r²SCAN+rVV10 predicts that Ga4AsP3 in Amm2, no. 38 has a volume of the unit cell of 330.6 Å³ and a number of atoms in the cell of 16.
DFT-r2SCAN gives Sc6ZnTe2 in P-62m a volume of the unit cell of 200.7 Å³ and a number of formula units Z of 1.
MACE-MPA-0 (machine-learned potential) gives Al2CuNi3 in P3m1, no. 156 a volume of the unit cell (6 atoms) of 73.03 Å³.
PBE+D3(BJ) predicts that Bi2As2Se3Te3 in Cm has a volume of the unit cell of 550.0 Å³ and a number of formula units Z of 2.